Simulation summary

Crystal	Symmetry	Functional	Result
Ca2 Cr1 N3	C2/c	r2SCAN	pressure coefficient of the band gap dE_g/dP -10.0 meV/GPa; calculated V(dE_g/dV) 0.97 eV; calculated change in the smallest direct energy gap per unit volumetric strain 1.08 eV; logarithmic derivative of the magnetic moment with respect to volume 0.63; bulk modulus under hydrostatic loading 96.8 GPa
P3 Sc1 Zn3	P63/mmc	r2SCAN	pressure coefficient of the band gap dE_g/dP -16.4 meV/GPa; calculated V(dE_g/dV) 1.41 eV; calculated change in the smallest direct energy gap per unit volumetric strain 1.28 eV; bulk modulus under hydrostatic loading 86.0 GPa